r2SCAN run on Ca2 Ge1 Pd4 Sb3 [P-4m2, no. 115] (remark: metallic, and in good metals electrons carry most of the heat) finished: B/G ratio = 6.26, longitudinal sound velocity = 3.83 km/s, shear sound velocity = 1.39 km/s, v_m = 1.58 km/s, characteristic Debye temperature Θ = 169 K, κ_min = 0.47 W/m·K
r2SCAN run on La5Pt3Cu2Al15 [I4mm] (remark: metallic, and in good metals electrons carry most of the heat) finished: B/G ratio = 1.78, longitudinal sound velocity = 5.19 km/s, shear sound velocity = 2.94 km/s, v_m = 3.27 km/s, characteristic Debye temperature Θ = 358 K, κ_min = 0.83 W/m·K
r2SCAN run on Ir1 Mg1 O6 Rh2 [R3, no. 146] finished: B/G ratio = 2.42, longitudinal sound velocity = 6.44 km/s, shear sound velocity = 3.32 km/s, v_m = 3.72 km/s, characteristic Debye temperature Θ = 505 K, κ_min = 1.5 W/m·K
r2SCAN run on Au2 Pd9 Y1 [P4/mmm, no. 123] (remark: metallic, and in good metals electrons carry most of the heat) finished: B/G ratio = 3.41, longitudinal sound velocity = 4.25 km/s, shear sound velocity = 1.95 km/s, v_m = 2.20 km/s, characteristic Debye temperature Θ = 259 K, κ_min = 0.71 W/m·K
r2SCAN run on Cr2 Ir1 Rh1 [Pmm2, no. 25] (remark: metallic, and in good metals electrons carry most of the heat) finished: B/G ratio = 1.74, longitudinal sound velocity = 5.40 km/s, shear sound velocity = 3.08 km/s, v_m = 3.42 km/s, characteristic Debye temperature Θ = 428 K, κ_min = 1.1 W/m·K